First-principles data

NiNbP2 (space group Pnma)
functional: DFT (r2SCAN)
plasma energy ħω_p along a: 3.0 eV
b-axis plasma energy: 2.7 eV
c-axis plasma frequency: 2.4 eV

Ru2CsAs2 (space group I4/mmm)
functional: DFT (r2SCAN)
plasma energy ħω_p: 3.0 eV
vF,rms: 0.40 ×10⁶ m/s
spin-summed Fermi-level DOS: 0.54 per eV per atom
dimensionless electron–phonon coupling (EPC) strength λ: 0.32
transport electron-phonon coupling constant: 0.27
median phonon energy weighted by α_tr²F(ω)/ω: 15 meV

NbSnS2 (space group P6_3/mmc)
functional: DFT (r2SCAN)
plasma energy ħω_p: 4.3 eV
vF,rms: 0.75 ×10⁶ m/s
spin-summed Fermi-level DOS: 0.27 per eV per atom
dimensionless electron–phonon coupling (EPC) strength λ: 0.55
transport electron-phonon coupling constant: 0.59
median phonon energy weighted by α_tr²F(ω)/ω: 9.6 meV

GaCa (space group Cmcm)
functional: DFT (r2SCAN)
plasma energy ħω_p: 4.2 eV
vF,rms: 0.62 ×10⁶ m/s
electron–phonon coupling-weighted log-average phonon energy ħω_log: 7.2 meV
λ-weighted rms phonon frequency √⟨ω²⟩: 12 meV
Eliashberg function moment 2∫ω α²F(ω) dω: 88 meV²
phonon energy at which the cumulative electron-phonon coupling λ(ω) reaches half its total: 7.8 meV

Nb5Ba2O9 (space group P4/mmm)
functional: DFT (r2SCAN)
plasma energy ħω_p: 3.1 eV
vF,rms: 0.58 ×10⁶ m/s
spin-summed Fermi-level DOS: 0.15 per eV per atom
dimensionless electron–phonon coupling (EPC) strength λ: 0.21
transport electron-phonon coupling constant: 0.26
median phonon energy weighted by α_tr²F(ω)/ω: 32 meV

Heusler InZrCu2
functional: DFT (r2SCAN)
plasma energy ħω_p: 5.2 eV
vF,rms: 0.73 ×10⁶ m/s
spin-summed Fermi-level DOS: 0.32 per eV per atom
dimensionless electron–phonon coupling (EPC) strength λ: 0.32
transport electron-phonon coupling constant: 0.37
median phonon energy weighted by α_tr²F(ω)/ω: 12 meV

ThCr2Si2-type Rh2SrAs2
functional: DFT (r2SCAN)
plasma energy ħω_p: 4.2 eV
vF,rms: 0.47 ×10⁶ m/s
spin-summed Fermi-level DOS: 0.59 per eV per atom
dimensionless electron–phonon coupling (EPC) strength λ: 0.70
transport electron-phonon coupling constant: 0.79
median phonon energy weighted by α_tr²F(ω)/ω: 8.6 meV

Zn3Pd2Ni (space group P4/mmm)
functional: DFT (r2SCAN)
plasma energy ħω_p along a: 5.9 eV
c-axis plasma frequency: 7.5 eV

In4PtPdBa2 (space group Amm2)
functional: DFT (r2SCAN)
plasma energy ħω_p: 3.7 eV
vF,rms: 0.60 ×10⁶ m/s
electron–phonon coupling-weighted log-average phonon energy ħω_log: 8.4 meV
λ-weighted rms phonon frequency √⟨ω²⟩: 10 meV
Eliashberg function moment 2∫ω α²F(ω) dω: 37 meV²
phonon energy at which the cumulative electron-phonon coupling λ(ω) reaches half its total: 8.8 meV

InRhLa (space group P-62m)
functional: DFT (r2SCAN)
plasma energy ħω_p along a: 2.9 eV
c-axis plasma frequency: 3.9 eV

TiP-type HfAs
functional: PBEsol+SOC
plasma energy ħω_p along a: 2.8 eV
c-axis plasma frequency: 2.0 eV

RhMg2 (space group I4/mmm)
functional: DFT (r2SCAN)
plasma energy ħω_p along a: 5.1 eV
c-axis plasma frequency: 6.4 eV